DFT results

According to HSE06, B on Si's site next to interstitial F in alpha-quartz SiO2 [P3221] (remark: B_Si–F_i can rearrange into a lower defect) has a net spin magnetic moment m_s at defect charge -1 of 1 μ_B. At the r2SCAN level, a (10-11) slab of Ti5CuSb3 [P6_3/mcm] (outermost layer a half layer of Ti2Cu, subsurface Sb) shows an E_surf of 1.60 J m⁻². At the MACE-MPA-0 (machine-learned potential) level, LiNbS3 [R3c] shows an average volume per atom of 19.6 Å^3/atom. According to PBEsol, Ge3NbO8 [Cmmm] has a density of states within about 0.4 eV of the Fermi energy of 0.148 states/eV per atom. According to r2SCAN+rVV10, C13H19NO5 [P2_1] has an electron effective mass along the b axis of 2.4 m_0 and a m_e* at 2° from a of 8.7 m_0. At the r2SCAN level, ScFe2Al10 [Cmcm] shows an electronic density of states at the Fermi level N(E_F) of 0.30 per eV per atom. At the r2SCAN with HSE06 band edges level, antisite Mg on the Ge sublattice in magnesium germanium nitride [Cm] (site 2a at 0.75 0 0.27, in equilibrium with the phases into which the crystal would decompose) (remark: further charges may be stable) shows a defect formation energy at the valence band maximum (q = -1) of 3.60 eV and a defect formation energy at the valence band maximum (q = -2) of 4.68 eV. At the r2SCAN+rVV10 level, monoclinic In2Ge2O7(110) with a hexagonal Ti(10-10) overlayer shows a shortest interfacial contact distance of 1.84 Å and an interface dipole Δ of -0.783 eV. According to r2SCAN+rVV10, an O atom occupying a F lattice site (site 3 of 4) in chromium pentafluoride [Pbcm] (1 in 20) has a unit cell dimension a of 7.461 Å, a unit cell dimension b of 7.472 Å, a c-axis lattice parameter of 5.500 Å, an average distance from the impurity site to its closest neighbour of 1.551 Å and a change in average atomic volume of -0.594 %. At the HSE06 level, a vacancy on the Ta sublattice in M'-yttrium tantalate [P2/c] shows a (-/0) acceptor level above the valence band of 2.16 eV, a (-/0) acceptor level below the conduction band of 3.51 eV, a (5-/-) transition level above the valence band of 2.79 eV and a (5-/-) transition level below the conduction band of 2.88 eV. According to r2SCAN, a (01-11) slab of hexagonal perovskite Ba5Nb4O15 (outermost layer BaO2, subsurface O, from the bulk band edges) has a surface EA of 2.75 eV. At the r2SCAN level, GdSiBO5 [P3_1] shows an onset of opposite-spin states below the top of the valence band of 0.01 eV and an E_CBM(opposite spin) − E_CBM of 1.60 eV. According to HSE06, a Br atom occupying an O site in amorphous Si–N–O (36.4 at.% Si, 18.2 at.% N and 45.5 at.% O) (mean over sites) (remark: this method failed its lab check in oxides; a learned potential made the glass; HSE06 spreads holes too much in silica; only 3 of 6 sites gave a value) has a U_eff (q = 0) of -0.57 eV. According to r2SCAN, Mg2HfTiN4 [P-1] (P-1 order) (remark: doubtful: the cells may differ in a second way, such as a distortion that only some of them made, so their differences needn't come from the stated change) has an electron effective mass of 0.45 m_0. According to r2SCAN, LiYRuH6 [F-43m] has a valence-band separation E_v1 − E_v2 of 0.00 eV. At the r2SCAN level, CrNi9Sn2 [P4/mmm] shows a (ρλ)_max (worst transport axis) of 27.4 ×10⁻¹⁶ Ω m² and a spin polarization of the current of 6 %.